Computed values

PET-OMat (a learned potential that was trained on PBE), at its own relaxed structure and not DFT's predicts that As2O5 (P2_12_12_1) has a volume of the conventional unit cell (28 atoms) of 360.9 Å³ and a volume per atom of 12.89 Å³.
PET-OMat-S (machine-learned potential) gives Sr2Rh3Mg (R-3m) a unit cell volume (hexagonal axes) of 370.9 Å³ and a number of formula units Z of 3.